Simulation summary

With r2SCAN, we obtain for Sc2RhGe2 in P4/mbm (remark: metallic, and in good metals electrons carry most of the heat) a bulk over shear modulus of 2.17, a longitudinal sound speed of 5.65 km/s, a transverse sound speed of 3.02 km/s, a mean sound speed of 3.37 km/s, a Debye temperature of 388 K and a minimum lattice thermal conductivity of 0.97 W/(m K). With r²SCAN+rVV10, we obtain for Y6NiBr10 in P-1 a bulk over shear modulus of 1.55, a longitudinal sound speed of 3.13 km/s, a transverse sound speed of 1.84 km/s, a mean sound speed of 2.04 km/s, a Debye temperature of 195 K and a minimum lattice thermal conductivity of 0.39 W/(m K).